Calculated properties

formula; symmetry; system; method; remark; result
ordered Mg0.25Cd0.75Te; I-42m, no. 121; Te_Cd defect, site 4d at 0 0.5 0.25; HSE06; further charges may be stable; "transition level above valence band (+2/+1) 0.27 eV; transition level below conduction band (+2/+1) 1.75 eV; transition level above valence band (+1/0) 0.56 eV; transition level below conduction band (+1/0) 1.45 eV; transition level above valence band (0/-2) 1.59 eV; transition level below conduction band (0/-2) 0.42 eV"
roterbärite (BiCuPdSe3); -; N_Se defect, site 4a at 0.23 0.63 0.91; r2SCAN with HSE06 band edges; -; "transition level above valence band (0/-1) 0.01 eV; transition level below conduction band (0/-1) 0.99 eV"
ordered GaSb0.75As0.25; P-43m, no. 215; V_Sb defect; HSE06; further charges may be stable; "transition level above valence band (+1/-1) 0.36 eV; transition level below conduction band (+1/-1) 0.11 eV"
ordered Ga0.125Al0.875N; Cm, no. 8; N_i defect; r2SCAN with HSE06 band edges; -; "transition level above valence band (0/-1) 2.74 eV; transition level below conduction band (0/-1) 2.49 eV; transition level above valence band (-1/-3) 5.08 eV; transition level below conduction band (-1/-3) 0.15 eV"
ZnInGaO4 (IGZO); R3m, no. 160; K_i defect; HSE06; -; "transition level above valence band (+1/0) 3.00 eV; transition level below conduction band (+1/0) 0.03 eV"
β-gallium sesquioxide; C2/m, no. 12; Ce_Ga defect, site 4i at 0.34 0 0.19; HSE06; further charges may be stable; "transition level above valence band (+1/0) 3.23 eV; transition level below conduction band (+1/0) 0.98 eV"
Ba2Y(CO3)2F3; Pbcn, no. 60; H_i defect; r2SCAN with HSE06 band edges; -; "transition level above valence band (+1/-1) 3.75 eV; transition level below conduction band (+1/-1) 3.61 eV"
KCuZrSe3; Cmcm, no. 63; V_Cu defect; HSE06; -; "transition level above valence band (0/-1) 0.00 eV; transition level below conduction band (0/-1) 1.01 eV"
La3AlO6; Cmc21, no. 36; Al_i defect; HSE06; -; "transition level above valence band (+3/+1) 4.22 eV; transition level below conduction band (+3/+1) 1.58 eV"
BaMo4O8(PO4)2; I-42m, no. 121; V_Mo defect; HSE06; -; "transition level above valence band (0/-2) 1.47 eV; transition level below conduction band (0/-2) 1.74 eV; transition level above valence band (-2/-3) 2.45 eV; transition level below conduction band (-2/-3) 0.76 eV"
Si5O(PO4)6 (silicon oxide phosphate); R-3, no. 148; V_O defect, site 18f at 0.06 0.21 0.96; HSE06; -; "transition level above valence band (+2/0) 2.75 eV; transition level below conduction band (+2/0) 5.10 eV; transition level above valence band (0/-1) 7.18 eV; transition level below conduction band (0/-1) 0.66 eV; transition level above valence band (-1/-2) 7.59 eV; transition level below conduction band (-1/-2) 0.25 eV"
Sb2(SO4)3 (antimonous sulfate); P21/c, no. 14; F_O defect, site 4e at 0.09 0.55 0.24; r2SCAN with HSE06 band edges; -; "transition level above valence band (+1/-1) 2.66 eV; transition level below conduction band (+1/-1) 2.92 eV"
CdIn4P4Se; R3m, no. 160; V_In defect, site 3a at 0 0 0.59; r2SCAN+rVV10 with HSE06 band edges; -; "transition level above valence band (-2/-3) 0.97 eV; transition level below conduction band (-2/-3) 0.28 eV"
BaPd(SO4)2; C2/m, no. 12; V_O defect, site 8j at 0.0 0.26 0.31; HSE06; further charges may be stable; "transition level above valence band (0/-1) 2.83 eV; transition level below conduction band (0/-1) 0.50 eV"
La3CuSnSe7; P63, no. 173; V_Sn defect; HSE06; -; "transition level above valence band (+2/+1) 0.67 eV; transition level below conduction band (+2/+1) 1.51 eV; transition level above valence band (+1/0) 0.90 eV; transition level below conduction band (+1/0) 1.28 eV; transition level above valence band (0/-2) 1.18 eV; transition level below conduction band (0/-2) 1.00 eV"
zinc-blende BeS; F-43m; V on Be's site; HSE06; -; "transition level above valence band (+1/0) 2.09 eV; transition level below conduction band (+1/0) 2.00 eV; transition level above valence band (0/-1) 4.01 eV; transition level below conduction band (0/-1) 0.08 eV"
anatase TiO2; I41/amd; Ti vacancy; HSE06; the host may rearrange around v_Ti(0); "transition level above valence band (0/-4) 1.85 eV; transition level below conduction band (0/-4) 1.80 eV"
BaLaAgSe2S; Cmcm, no. 63; F_Se defect; HSE06; -; "transition level above valence band (+1/0) 2.26 eV; transition level below conduction band (+1/0) 0.05 eV"
trigonal yttrium oxide fluoride; -; Fe_i defect; HSE06; further charges may be stable; "transition level above valence band (+1/0) 5.88 eV; transition level below conduction band (+1/0) 0.76 eV"
CdZn4Te4Se; Imm2, no. 44; vanadium at the Zn position, site 4d at 0 0.4 0.03; r2SCAN+rVV10 with HSE06 band edges; -; "transition level above valence band (+1/0) 0.86 eV; transition level below conduction band (+1/0) 1.17 eV"
TlLaGeSe4; Pbca, no. 61; F_Se defect, site 8c at 0.03 0.69 0.0; r2SCAN+rVV10 with HSE06 band edges; -; "transition level above valence band (+1/-1) 0.91 eV; transition level below conduction band (+1/-1) 1.08 eV"
Cu2InAlSe4; I-4, no. 82; Mg_Al defect; r2SCAN with HSE06 band edges; -; "transition level above valence band (0/-1) 0.13 eV; transition level below conduction band (0/-1) 1.34 eV"
Rb2Se2; P-62m; Br on Se's site; HSE06; further charges may be stable; "transition level above valence band (+1/0) 0.68 eV; transition level below conduction band (+1/0) 1.19 eV; transition level above valence band (0/-1) 0.72 eV; transition level below conduction band (0/-1) 1.15 eV"
A-lanthanum sesquioxide; -; nearest-neighbor Ge_La–Si_La pair; r²SCAN; -; "transition level above valence band (+2/0) 2.25 eV; transition level above valence band (0/-2) 3.83 eV"
Mg2Zn3SeS4; I-4m2, no. 119; F_Se defect; HSE06; -; "transition level above valence band (+1/0) 2.60 eV; transition level below conduction band (+1/0) 0.93 eV; transition level above valence band (0/-1) 3.12 eV; transition level below conduction band (0/-1) 0.41 eV"
NaPbB5O9; P21/c, no. 14; V_Na defect; DD-RSH-CAM; further charges may be stable; "transition level above valence band (0/-1) 2.01 eV; transition level below conduction band (0/-1) 5.84 eV"
Ba3W2O9; R-3c, no. 167; H_i defect; r2SCAN with HSE06 band edges; -; "transition level above valence band (+1/-1) 3.83 eV; transition level below conduction band (+1/-1) 1.18 eV"
ordered Sr0.25Ca0.75Te; Cmmm, no. 65; Nd_Ca defect, site 2b at 0.5 0 0; r2SCAN+rVV10 with HSE06 band edges; 4f levels left out; "transition level above valence band (+1/0) 2.19 eV; transition level below conduction band (+1/0) 0.13 eV"
Cd4TeSe2S; I-42m, no. 121; V_Se defect; DD-RSH-CAM; further charges may be stable; "transition level above valence band (+2/0) 1.36 eV; transition level below conduction band (+2/0) 0.64 eV"
trigonal trimagnesium diantimonide; -; Sn_Sb defect; r2SCAN+rVV10 with HSE06 band edges; -; "transition level above valence band (0/-1) 0.01 eV; transition level below conduction band (0/-1) 0.62 eV"
CdPdF6; R-3, no. 148; V_F defect; DD-RSH-CAM; -; "transition level above valence band (+1/0) 2.97 eV; transition level below conduction band (+1/0) 4.31 eV"
ZrO2 (zirconium(IV) oxide); Pca21, no. 29; Cl_O defect, site 4a at 0.13 0.43 0.36; HSE06; further charges may be stable; "transition level above valence band (+1/0) 4.96 eV; transition level below conduction band (+1/0) 0.54 eV; transition level above valence band (0/-1) 4.99 eV; transition level below conduction band (0/-1) 0.52 eV"